[r2SCAN+rVV10] triclinic HgNpCl5 in P-1: m_h* (2° from b) = 16 m_0, hole effective mass at 2° from the a* axis = 41 m_0
[r2SCAN+rVV10] trigonal C6H15N3OP2 in P-3: in-plane (ab) hole effective mass = 24 m_0
[r²SCAN] triclinic PdGaF6 in P-1: effective mass of holes in a direction inclined at 16° to [1−11] = 2.7 m_0, m_h* (17° from b) = 7.3 m_0, effective mass of holes in a direction inclined at 5° to [10−1] = 18 m_0
[r²SCAN] trigonal KRuAsO6 in P312: in-plane (ab) hole effective mass = 1.4 m_0, c-axis hole effective mass = 8.0 m_0
[r2SCAN+rVV10] orthorhombic Sn2Se3 in Pnma: hole eff. mass (a direction) = 0.83 m_0, c-axis hole effective mass = 0.99 m_0, b-axis hole effective mass = 1.0 m_0
[r2SCAN+rVV10] triclinic SiOCl2 in P-1: hole effective mass at 20° from the a* axis = 3.8 m_0, effective mass of holes in a direction inclined at 14° to [11−1] = 5.3 m_0, effective mass of holes in a direction inclined at 13° to [011] = 11 m_0
[r2SCAN+U] triclinic MgFe4(PO4)4 in P-1: b-axis hole effective mass = 8.9 m_0
[r2SCAN+rVV10] monoclinic Rb2UO2I4 in C2/m: b-axis hole effective mass = 0.71 m_0, effective mass of holes in a direction inclined at 17° to [101] = 1.1 m_0, effective mass of holes in a direction inclined at 18° to [10−1] = 25 m_0
[r2SCAN+rVV10] monoclinic Cu2Ge3Te4 in C2/m: b-axis hole effective mass = 0.12 m_0, hole effective mass at 4° from the a* axis = 0.27 m_0, hole mass 4° off the c-axis = 0.47 m_0
[r²SCAN] tetragonal KCmMo2O8 in I-4: in-plane (ab) hole effective mass = 13 m_0
[r²SCAN] triclinic Y6CrSi2S14 in P1: effective mass of holes in a direction inclined at 12° to [1−11] = 7.5 m_0, m*_h (∥ [1−1−1]) = 22 m_0, effective mass of holes in a direction inclined at 28° to [11−1] = 29 m_0
[r2SCAN+U] orthorhombic Ce3BiO4Cl4 in Pmm2: b-axis hole effective mass = 19 m_0
[r²SCAN] Gd(SeO3)F in P-1: hole effective mass at 10° from the a* axis = 1.2 m_0, m_h* (24° from b) = 2.7 m_0, hole mass 20° off the c-axis = 12 m_0
[r²SCAN] monoclinic K3Cm(PO4)2 in P21/m: b-axis hole effective mass = 5.2 m_0, hole mass 5° off the c-axis = 40 m_0
[r²SCAN] orthorhombic Rb2SnO2S in Cmcm: c-axis hole effective mass = 1.6 m_0, b-axis hole effective mass = 1.9 m_0
[r2SCAN+U] orthorhombic NiMn2O4 in Fdd2: b-axis hole effective mass = 1.6 m_0, hole eff. mass (a direction) = 3.2 m_0, c-axis hole effective mass = 15 m_0